{"compound": "silver antimonate (AgSbO3)", "space_group": "No. 167", "system": "(10-11)-oriented surface, slab: large", "method": "the study of adsorption in HSE06+D4 (starting from r2SCAN's structures)", "E_ads of OH (HSE06+D4) [eV]": 0.49}